Calculated properties

With DFT-PBEsol, we obtain for NbVPt₁₄ in Imm2, orthorhombic a cell volume V (32 atoms) of 481.0 Å³ and a volume per atom of 15.03 Å³.